DFT results

## CsScCl<sub>3</sub> (space group P6<sub>3</sub>/mmc)
r2SCAN+rVV10 results
visible light transmittance of a 10 nm film: 97 %
width of the hyperbolic region: 1.39 eV
avg. Im ε<sub>inter</sub> for λ from 800 to 2500 nm: 0.23

## MgHf<sub>5</sub>N<sub>6</sub> (space group C2/m)
r2SCAN results
visible light transmittance of a 10 nm film: 63 %
width of the hyperbolic region: 0.00 eV
avg. Im ε<sub>inter</sub> for λ from 800 to 2500 nm: 23

## ordered YSe<sub>0.8</sub>S<sub>0.2</sub> (space group I4/mmm)
r2SCAN results
visible light transmittance of a 10 nm film: 72 %
width of the hyperbolic region: 0.00 eV
avg. Im ε<sub>inter</sub> for λ from 800 to 2500 nm: 15

## LaIrPO (space group P4/nmm)
r2SCAN results
visible light transmittance of a 10 nm film: 48 %
width of the hyperbolic region: 0.53 eV
avg. Im ε<sub>inter</sub> for λ from 800 to 2500 nm: 4.3